crystal & symmetry & case & method & remark & result \\
\hline
Ag2CuGaF6 & P21/c & - & r²SCAN & - & electric field gradient Vzz at Ag -2.76 ×10²¹ V/m²; EFG asymmetry parameter η at the Ag site 0.91; electric field gradient Vzz at Cu 1.61 ×10²¹ V/m²; EFG asymmetry parameter η at the Cu site 0.30; modulus of the copper nuclear quadrupole coupling e²Qq/h 8.57 MHz; highest Cu NQR frequency 4.35 MHz \\
GaNiMg2Ba & P4/mmm, no. 123 & - & r²SCAN & - & reflectance at a wavelength of 450 nm 55 %; reflectance at a wavelength of 550 nm 53 %; reflectance at a wavelength of 633 nm 47 %; reflectance at a wavelength of 650 nm 46 % \\
Al12ZnY4 & Im-3m, no. 229 & - & r²SCAN & - & unscreened plasma frequency 4.13 eV; square root of the mean-square Fermi velocity 5.66 ×10⁵ m/s; ρλ 17.6 ×10⁻¹⁶ Ω m² \\
C16H17IN2O3 & P-1, no. 2 & - & r²SCAN+SOC & - & SOC-induced valence-band spin splitting 0.00 meV; valence-band spin-splitting coefficient α 0.00 eV Å; spin splitting of the conduction band 0.00 meV; spin-splitting coefficient αCB 0.00 eV Å \\
Ce3Rb4SbSe8 & R-3m, no. 166 & - & r²SCAN+rVV10 & - & net spin moment 0.1 μB per atom \\
Al6CuRh5 & Cmmm, no. 65 & - & HSE12 & - & calculated band gap Eg 0.0 eV \\
In5Ti2 (310) & P4/mbm, no. 127 & terminated by In over Ti & r²SCAN & - & surface energy σ 1.0 J m-2 \\
β-Al1.5In0.5O3/β-Al0.5Ga1.5O3 heterojunction, strained to β-Ga2O3 (001) & - & - & a dielectric-dependent hybrid+SOC & - & conduction band offset ΔEc (positive if lower in the first layer) -0.394 eV; calculated energy gap of the first layer 6.107 eV; calculated energy gap of the second layer 5.391 eV \\
Sn2CuNiCo & P3m1, no. 156 & - & PBEsol & - & N(E) within ~0.2 eV of EF 0.568 states/eV per atom \\
Al2InB2N5 & Imm2, no. 44 & - & MACE-MPA-0+D3(BJ) (machine-learned potential) & - & lowest optical-branch frequency at the BZ center (negative for an imaginary mode) 120.2 1/cm \\
BN & F-43m, no. 216 & S substitutional on N & HSE06 & shallow levels aren't counted & only stable defect charge 1 e \\
IrWTa14 & Cmmm, no. 65 & - & r²SCAN & metallic, and in good metals electrons carry most of the heat & ratio of bulk modulus to shear modulus 2.95; speed of longitudinal sound waves 4.30 km/s; shear-wave speed cs 2.08 km/s; average elastic wave velocity vm 2.34 km/s; Debye temp. 268 K; glass limit of κ_lat 0.70 W/m·K \\